| Formula | Space group | Method | Spin splitting ΔEVB [meV] | Energy separation of the spin-split conduction bands [meV] |
|---|---|---|---|---|
| C14H9BrO3S | P2_1 | r2SCAN + spin-orbit coupling | 0.00 | 0.00 |